First-principles data

[r²SCAN] ZrRhSi [Pnma]: plasma energy ħω_p = 3.1 eV, vF,rms = 0.31 ×10⁶ m/s, electron–phonon coupling-weighted log-average phonon energy ħω_log = 19 meV, root-mean-square phonon energy ħω_2 weighted by electron–phonon coupling = 23 meV, product λ⟨ω²⟩ of electron-phonon coupling strength and mean-square phonon energy = 300 meV², energy below which phonons contribute 50% of the EPC constant λ = 18 meV
[PBEsol+SOC] Sc2SiTe [R-3m, no. 166]: plasma energy ħω_p = 2.9 eV, vF,rms = 0.58 ×10⁶ m/s, Fermi-level density of states g(EF) summed over spin = 0.20 per eV per atom, electron–phonon mass-enhancement parameter λ = 0.13, transport e-ph coupling strength (λtr) = 0.14, phonon energy at 50% of the integrated transport EPC strength λtr = 26 meV
[r²SCAN] tetragonal Ta5Si3: plasma energy ħω_p = 4.0 eV, vF,rms = 0.55 ×10⁶ m/s, electron–phonon coupling-weighted log-average phonon energy ħω_log = 19 meV, root-mean-square phonon energy ħω_2 weighted by electron–phonon coupling = 23 meV, product λ⟨ω²⟩ of electron-phonon coupling strength and mean-square phonon energy = 180 meV², energy below which phonons contribute 50% of the EPC constant λ = 17 meV
[PBEsol+SOC] B2 ScIr [Pm-3m]: plasma energy ħω_p = 3.0 eV, vF,rms = 0.55 ×10⁶ m/s, Fermi-level density of states g(EF) summed over spin = 0.18 per eV per atom, electron–phonon mass-enhancement parameter λ = 0.04, transport e-ph coupling strength (λtr) = 0.04, phonon energy at 50% of the integrated transport EPC strength λtr = 14 meV
[r²SCAN] Pd5Au2In [I4/mmm]: plasma frequency along the a axis = 4.6 eV, ħω_p,c = 3.6 eV
[r²SCAN] Mg2AgAu4Zn [P4/mmm, no. 123]: plasma frequency along the a axis = 8.3 eV, ħω_p,c = 7.6 eV
[r²SCAN] ZrNi4Zn [F-43m, no. 216]: plasma energy ħω_p = 2.9 eV, vF,rms = 0.27 ×10⁶ m/s, electron–phonon coupling-weighted log-average phonon energy ħω_log = 16 meV, root-mean-square phonon energy ħω_2 weighted by electron–phonon coupling = 20 meV, product λ⟨ω²⟩ of electron-phonon coupling strength and mean-square phonon energy = 96 meV², energy below which phonons contribute 50% of the EPC constant λ = 15 meV
[r²SCAN] Sr2AgAl3 [Cm, no. 8]: plasma energy ħω_p = 3.5 eV, vF,rms = 0.42 ×10⁶ m/s, Fermi-level density of states g(EF) summed over spin = 0.67 per eV per atom, electron–phonon mass-enhancement parameter λ = 0.53, transport e-ph coupling strength (λtr) = 0.55, phonon energy at 50% of the integrated transport EPC strength λtr = 14 meV
[PBEsol+SOC] Ti7TaC8 [Fm-3m, no. 225]: plasma energy ħω_p = 4.3 eV, vF,rms = 0.61 ×10⁶ m/s, Fermi-level density of states g(EF) summed over spin = 0.19 per eV per atom, electron–phonon mass-enhancement parameter λ = 0.29, transport e-ph coupling strength (λtr) = 0.33, phonon energy at 50% of the integrated transport EPC strength λtr = 66 meV
[r²SCAN] alpha-Ta2C [P-3m1, no. 164]: plasma energy ħω_p = 3.8 eV, vF,rms = 0.61 ×10⁶ m/s, electron–phonon coupling-weighted log-average phonon energy ħω_log = 20 meV, root-mean-square phonon energy ħω_2 weighted by electron–phonon coupling = 36 meV, product λ⟨ω²⟩ of electron-phonon coupling strength and mean-square phonon energy = 250 meV², energy below which phonons contribute 50% of the EPC constant λ = 18 meV
[r²SCAN] LaNiGe2 [Cmcm, no. 63]: plasma energy ħω_p = 4.3 eV, vF,rms = 0.55 ×10⁶ m/s, Fermi-level density of states g(EF) summed over spin = 0.45 per eV per atom, electron–phonon mass-enhancement parameter λ = 0.40, transport e-ph coupling strength (λtr) = 0.41, phonon energy at 50% of the integrated transport EPC strength λtr = 15 meV
[r²SCAN] HfRuPtZn [F-43m, no. 216]: plasma energy ħω_p = 2.5 eV, vF,rms = 0.69 ×10⁶ m/s, Fermi-level density of states g(EF) summed over spin = 0.08 per eV per atom, electron–phonon mass-enhancement parameter λ = 0.05, transport e-ph coupling strength (λtr) = 0.05, phonon energy at 50% of the integrated transport EPC strength λtr = 15 meV
[r²SCAN] Sc2Ni3Si [P63/mmc, no. 194]: plasma energy ħω_p = 3.1 eV, vF,rms = 0.35 ×10⁶ m/s, electron–phonon coupling-weighted log-average phonon energy ħω_log = 22 meV, root-mean-square phonon energy ħω_2 weighted by electron–phonon coupling = 25 meV, product λ⟨ω²⟩ of electron-phonon coupling strength and mean-square phonon energy = 130 meV², energy below which phonons contribute 50% of the EPC constant λ = 22 meV
[PBEsol+SOC] CaMg2Au4 [I4/mmm]: plasma energy ħω_p = 5.1 eV, vF,rms = 0.78 ×10⁶ m/s, Fermi-level density of states g(EF) summed over spin = 0.31 per eV per atom, electron–phonon mass-enhancement parameter λ = 0.24, transport e-ph coupling strength (λtr) = 0.25, phonon energy at 50% of the integrated transport EPC strength λtr = 8.1 meV
[PBEsol+SOC] Sc3P2Te [P63/mmc]: plasma energy ħω_p = 3.1 eV, vF,rms = 0.53 ×10⁶ m/s, electron–phonon coupling-weighted log-average phonon energy ħω_log = 26 meV, root-mean-square phonon energy ħω_2 weighted by electron–phonon coupling = 30 meV, product λ⟨ω²⟩ of electron-phonon coupling strength and mean-square phonon energy = 120 meV², energy below which phonons contribute 50% of the EPC constant λ = 27 meV
[r²SCAN] LaPdAu4 [P-6m2, no. 187]: plasma frequency along the a axis = 3.8 eV, ħω_p,c = 6.0 eV
[r²SCAN] Sr2CuGe3 [Fmmm]: plasma frequency along the a axis = 1.9 eV, plasma frequency along the b axis = 1.4 eV, ħω_p,c = 1.8 eV
[r²SCAN] Hf2RhAu3 [P4mm, no. 99]: plasma energy ħω_p = 3.4 eV, vF,rms = 0.42 ×10⁶ m/s, Fermi-level density of states g(EF) summed over spin = 0.44 per eV per atom, electron–phonon mass-enhancement parameter λ = 0.60, transport e-ph coupling strength (λtr) = 0.56, phonon energy at 50% of the integrated transport EPC strength λtr = 7.8 meV
[r²SCAN] TiNbC2 [P4/mmm]: plasma energy ħω_p = 6.1 eV, vF,rms = 0.71 ×10⁶ m/s, electron–phonon coupling-weighted log-average phonon energy ħω_log = 36 meV, root-mean-square phonon energy ħω_2 weighted by electron–phonon coupling = 48 meV, product λ⟨ω²⟩ of electron-phonon coupling strength and mean-square phonon energy = 1300 meV², energy below which phonons contribute 50% of the EPC constant λ = 33 meV
[r²SCAN] LuAu4 [I4/m]: plasma energy ħω_p = 5.3 eV, vF,rms = 0.86 ×10⁶ m/s, Fermi-level density of states g(EF) summed over spin = 0.27 per eV per atom, electron–phonon mass-enhancement parameter λ = 0.26, transport e-ph coupling strength (λtr) = 0.26, phonon energy at 50% of the integrated transport EPC strength λtr = 8.5 meV
[PBEsol+SOC] TaRh2Zn [I4/mmm]: plasma frequency along the a axis = 2.7 eV, ħω_p,c = 7.6 eV